Simulation summary

## YScInGa (P4mm)
r²SCAN results
energy above hull: 86 meV/atom
cohesive energy: 3.93 eV/atom
states at Fermi level: 0.55 per eV per atom
unenhanced Sommerfeld coefficient: 5.16 mJ/(mol K²)
density: 5.88 g/cm³

## Pd2Ni3GeSi3 (Amm2)
PBEsol+DMFT results
electronic heat capacity coefficient γ: 7.983 mJ/(mol K²)

## Ni2AuSn4 (R-3m), under 2.5 GPa pressure
PBEsol+DMFT results
electronic heat capacity coefficient γ: 6.405 mJ/(mol K²)

## amorphous N10Si90 (ρ = 2.432 g/cm³)
r2SCAN+rVV10 results
remark: a learned potential made the glass
vibrational entropy at 300 K: 2.31 k_B per atom
zero-point energy: 65.5 meV/atom

## Ba2MgWO6 (barium magnesium tungstate) (Fm-3m), element: Mg
a learned potential, harmonic, at constant volume, without any electrons' part, on a structure that the potential relaxed and DFT didn't results
harmonic heat capacity at 298 K by a learned potential: 197 J/(mol K)

## amorphous Si62B22C10N6 (ρ = 2.080 g/cm³)
r2SCAN+rVV10 results
remark: a learned potential made the glass
vibrational entropy at 300 K: 1.95 k_B per atom
zero-point energy: 80.6 meV/atom

## Ni2PdF6 (P-31m)
r2SCAN+U results
vibrational entropy (50 K): 12.6 J/(mol K)
vibrational entropy (100 K): 50.4 J/(mol K)
vibrational entropy (200 K): 136.8 J/(mol K)
vibrational entropy (298 K): 207.0 J/(mol K)
vibrational entropy (600 K): 350.1 J/(mol K)
vibrational entropy (1000 K): 461.7 J/(mol K)

## HfTiAsB (P63mc)
PBEsol+DMFT results
electronic heat capacity coefficient γ: 3.448 mJ/(mol K²)

## LiCl (lithium chloride) (P63mc)
r²SCAN results
isochoric heat capacity (50 K): 11.6 J/(mol K)
isochoric heat capacity (100 K): 24.0 J/(mol K)
isochoric heat capacity (200 K): 38.6 J/(mol K)
isochoric heat capacity (298 K): 44.0 J/(mol K)
isochoric heat capacity (600 K): 48.4 J/(mol K)
isochoric heat capacity (1000 K): 49.4 J/(mol K)
experiment: LiCl (fcc): heat capacity 48 J/(mol K) (298 K)

## Ba3GeCl2 (Immm)
r2SCAN+rVV10 results
energy above hull: 21 meV/atom
cohesive energy: 4.05 eV/atom
states at Fermi level: 0.16 per eV per atom
unenhanced Sommerfeld coefficient: 2.22 mJ/(mol K²)
density: 4.33 g/cm³

## AgZnTe2 (I-42d)
r2SCAN+rVV10 results
energy above hull: 112 meV/atom
cohesive energy: 2.65 eV/atom
states at Fermi level: 0.70 per eV per atom
unenhanced Sommerfeld coefficient: 6.60 mJ/(mol K²)
density: 6.09 g/cm³
formation energy with spin-orbit coupling: -0.191 eV/atom

## amorphous C35B30N19Si16 at 2.620 g/cm³
r2SCAN+rVV10 results
remark: a learned potential made the glass
vibrational entropy at 300 K: 0.947 k_B per atom
zero-point energy: 129 meV/atom

## Zr2MoSi6 (C222)
PBEsol+DMFT results
electronic heat capacity coefficient γ: 5.625 mJ/(mol K²)

## AgCu2F6 (C2/m)
r²SCAN results
isochoric heat capacity (50 K): 45.9 J/(mol K)
isochoric heat capacity (100 K): 107.1 J/(mol K)
isochoric heat capacity (200 K): 172.8 J/(mol K)
isochoric heat capacity (298 K): 197.1 J/(mol K)
isochoric heat capacity (600 K): 216.9 J/(mol K)
isochoric heat capacity (1000 K): 221.4 J/(mol K)

## Nb2BiO6 (C2/m)
PBEsol+DMFT results
electronic heat capacity coefficient γ: 14.976 mJ/(mol K²)

## NiAu2F8 (P21/c)
r2SCAN+U results
isochoric heat capacity (50 K): 59 J/(mol K)
isochoric heat capacity (100 K): 121 J/(mol K)
isochoric heat capacity (200 K): 192 J/(mol K)
isochoric heat capacity (298 K): 228 J/(mol K)
isochoric heat capacity (600 K): 261 J/(mol K)
isochoric heat capacity (1000 K): 270 J/(mol K)